Calculated properties

cubic CsH(100) on tetragonal AcOBr(001) was studied in r²SCAN+rVV10 with HSE06 band edges, where its valence band offset (CsH relative to AcOBr) equals 3.62 eV and its conduction band offset (CsH relative to AcOBr) equals 1.66 eV. Within r²SCAN+rVV10 with HSE06 band edges, hexagonal InN(11-20) on cubic RbMnF3(100) is found to have a valence band offset (InN relative to RbMnF3) of 1.03 eV and a conduction band offset (InN relative to RbMnF3) of -3.77 eV. Within r²SCAN+rVV10 with HSE06 band edges, trigonal La2O3(0001) on rhombohedral Bi2Te2S(0001) is found to have a valence band offset (La2O3 relative to Bi2Te2S) of -1.55 eV. Within r²SCAN+rVV10 with HSE06 band edges, α-CdP2(110) on ferroelectric orthorhombic ZrO2(210) is found to have a valence band offset (CdP2 relative to ZrO2) of 3.11 eV and a conduction band offset (CdP2 relative to ZrO2) of -0.27 eV. Within r²SCAN+rVV10 with HSE06 band edges, SiC(111)B (F-43m) on hexagonal MoTe2(0001) is found to have a valence band offset (SiC relative to MoTe2) of -0.06 eV and a conduction band offset (SiC relative to MoTe2) of 0.96 eV. cubic BAs(100) on cubic BeS(100), lattice match 3 was studied in r²SCAN+rVV10 (remark: this method missed its lab check), where its valence band offset (BAs relative to BeS) equals 2.88 eV and its conduction band offset (BAs relative to BeS) equals 0.62 eV. rhombohedral BiI3(0001) on rhombohedral Ca2AsI(0001) was studied in r²SCAN+rVV10 with HSE06 band edges, where its valence band offset (BiI3 relative to Ca2AsI) equals -1.58 eV and its conduction band offset (BiI3 relative to Ca2AsI) equals -1.68 eV. In the lab, the interface of GaSb with InAs shows a valence band offset of 0.51 eV (in size, InAs grown on GaSb). Within r²SCAN+rVV10, cubic InAs(110) on cubic GaSb(110) is found to have a valence band offset (InAs relative to GaSb) of -0.59 eV. Within r²SCAN+rVV10 with HSE06 band edges, cubic SrTiO3(100) on anti-PbCl2-type Cs2S(001) is found to have a valence band offset (SrTiO3 relative to Cs2S) of -2.11 eV and a conduction band offset (SrTiO3 relative to Cs2S) of -2.00 eV. Within r²SCAN+rVV10 with HSE06 band edges, cubic BeS(110) on cubic AgCl(110) is found to have a valence band offset (BeS relative to AgCl) of 0.254 eV and a conduction band offset (BeS relative to AgCl) of 1.97 eV. P63/mmc WS2(0001) on Pnna BiTaO4(010) was studied in r²SCAN+rVV10 with HSE06 band edges, where its valence band offset (WS2 relative to BiTaO4) equals 0.40 eV and its conduction band offset (WS2 relative to BiTaO4) equals -2.31 eV. trigonal CaCd2P2(10-11) on cubic BaSnO3(100) was studied in r²SCAN+rVV10 with HSE06 band edges, where its valence band offset (CaCd2P2 relative to BaSnO3) equals 2.79 eV and its conduction band offset (CaCd2P2 relative to BaSnO3) equals 1.82 eV. Pmc21 ScAlN2(010) [wurtzite (10-10)] on Fm-3m NdN(100), fit 2 was studied in r²SCAN+rVV10 with HSE06 band edges (remark: 4f levels left out), where its valence band offset (ScAlN2 relative to NdN) equals -0.641 eV and its conduction band offset (ScAlN2 relative to NdN) equals 3.07 eV. Within r²SCAN+rVV10 with HSE06 band edges, orthorhombic LiC(101) on hexagonal WSe2(0001) is found to have a valence band offset (LiC relative to WSe2) of -1.38 eV and a conduction band offset (LiC relative to WSe2) of 1.85 eV. Within r²SCAN+rVV10 with HSE06 band edges, tetragonal GeO2(110) on rhombohedral BaTiO3(11-20) is found to have a valence band offset (GeO2 relative to BaTiO3) of -0.64 eV and a conduction band offset (GeO2 relative to BaTiO3) of -0.56 eV. tetragonal PbTiO3(100) on cubic Ge(100) was studied in r²SCAN+rVV10 with HSE06 band edges, where its valence band offset (PbTiO3 relative to Ge) equals -2.41 eV and its conduction band offset (PbTiO3 relative to Ge) equals -0.220 eV.